Simulation summary

(21$\bar{3}$0)-oriented wurtzite BP surface; DFT (r2SCAN); surface energy per unit area: 1.73 J m-2
(111)-oriented Co$_{2}$Al$_{9}$ surface (space group P2$_{1}$/c), Al-terminated, with Al and 2 Al beneath; DFT (r2SCAN); surface energy per unit area: 1.39 J m-2